DFT results

Within r2SCAN meta-GGA, rhombohedral LuMg3 in R3m is found to have a density of 4.23 g/cm³, an energy above competing phases of 20 meV/atom, a cohesive energy of 2.38 eV/atom and a states at Fermi level of 0.68 per eV per atom.
tetragonal MgHgGeS4 in I-4 was studied in r2SCAN+rVV10, where its density equals 4.42 g/cm³ and its cohesive energy equals 3.40 eV/atom.
monoclinic CsHg5Cl11 in C2/m was studied in r2SCAN+rVV10, where its density equals 5.38 g/cm³, its energy above competing phases equals -6 meV/atom and its cohesive energy equals 2.16 eV/atom.
Within r2SCAN meta-GGA, tetragonal CsScO2 in I-42d is found to have a density of 4.21 g/cm³, an energy above competing phases of -19 meV/atom and a cohesive energy of 5.51 eV/atom.
orthorhombic Li6Y3Si5 in Immm was studied in DFT (PBE), where its density equals 3.05 g/cm³, its energy above competing phases equals 67 meV/atom, its cohesive energy equals 3.67 eV/atom and its states at Fermi level equals 0.24 per eV per atom.
rhombohedral NaPaO3 in R-3 was studied in DFT (PBEsol), where its density equals 6.40 g/cm³.
monoclinic RbRu2O5F in Cm was studied in r2SCAN+rVV10, where its density equals 4.46 g/cm³, its energy above competing phases equals 53 meV/atom and its cohesive energy equals 4.70 eV/atom.
tetragonal Ta3Os2Ir5Cu10 in P4/mmm was studied in DFT (PBE), where its density equals 15.28 g/cm³, its energy above competing phases equals 56 meV/atom, its cohesive energy equals 5.87 eV/atom and its states at Fermi level equals 0.44 per eV per atom.
tetragonal V8W5Os7 in P4/mmm was studied in r2SCAN meta-GGA, where its density equals 15.69 g/cm³, its cohesive energy equals 6.91 eV/atom and its states at Fermi level equals 0.57 per eV per atom.
rhombohedral TlCrO2 in R-3m was studied in r2SCAN meta-GGA, where its density equals 9.10 g/cm³, its energy above competing phases equals 109 meV/atom, its cohesive energy equals 4.47 eV/atom and its states at Fermi level equals 0.32 per eV per atom.
Within r2SCAN+rVV10, rhombohedral RbClF2 in R-3m is found to have a density of 3.58 g/cm³, an energy above competing phases of -63 meV/atom and a cohesive energy of 2.88 eV/atom.
ScPtZnGa in F-43m was studied in r2SCAN meta-GGA, where its density equals 9.78 g/cm³, its cohesive energy equals 4.24 eV/atom and its states at Fermi level equals 0.365 per eV per atom.
Within r2SCAN meta-GGA, tetragonal CsLi2TlBr4 in P-4m2 is found to have a density of 4.57 g/cm³, an energy above competing phases of 28 meV/atom and a cohesive energy of 3.00 eV/atom.
tetragonal RbBeP in P4/nmm was studied in r2SCAN+rVV10, where its density equals 3.31 g/cm³, its energy above competing phases equals 133 meV/atom and its cohesive energy equals 3.21 eV/atom.
Experimentally, Mn2O3 (phase not stated) has a density of 4940 kg/m³. Within r2SCAN+U, rhombohedral Mn2O3 in R-3 is found to have a density of 4.95 g/cm³, an energy above competing phases of -9 meV/atom and a states at Fermi level of 0.24 per eV per atom.
tetragonal Th2Cu in I4/mcm was studied in DFT (PBE), where its density equals 11.39 g/cm³, its energy above competing phases equals 5 meV/atom, its cohesive energy equals 5.47 eV/atom and its states at Fermi level equals 1.23 per eV per atom.